Simulation summary

Within r2SCAN+rVV10, GaPtBa2N [P21/m] is found to have a density of electronic states at ε_F of 0.24 per eV per atom.
Within DFT-r2SCAN, the Ni_Au defect in SnAuMg2 [P4/mmm] (1 in 8) is found to have a substitution energy E_sub of 1.15 eV.
The neutral v_Cr defect (site 2 of 2) in Cr2MoNbC2 [P4mm] (24-atom cell, from the pure elements) was studied in DFT-r2SCAN, where its defect formation enthalpy ΔH_f equals 2.07 eV.
Within r2SCAN+rVV10, P-4m2 AlInP2(100) [zincblende (110)] on P63/mmc InGaO3(11-20) is found to have a W_sep of 1.80 J/m^2, a shortest nearest-neighbour distance across the interface of 1.72 angstrom and an interface dipole of 1.49 eV.
Within DFT-r2SCAN, spinel Cr2ZnSe4 is found to have a length of lattice vector a of 10.539 angstrom. In the lab, it shows a = 10.443 Å (cubic).
Within r2SCAN shifted to the HSE06 gap, MnBeSe2 [I-42d] is found to have a RI at 589 nm (polarization ⊥ c) of 2.55 and a refractive index n_c at 589 nm of 2.51.
Within DFT-r2SCAN, Na2Si [Fd-3m] is found to have a calculated density of 1.49 g cm⁻³, a signed distance to the hull of all other phases (positive above) of 89 meV/atom, an energy of cohesion of 2.24 eV atom⁻¹ and a DOS at E_F of 0.07 per eV per atom.